First-principles data

compound & theory & remark & S_vib(300 K) [k_B per atom] & zero-point vibrational energy [meV per atom] \\
\hline
non-crystalline Ag₁₁Ge₂₀Se₄₇S₂₂ & r2SCAN+rVV10 & a learned potential made the glass & 4.73 & 30.1 \\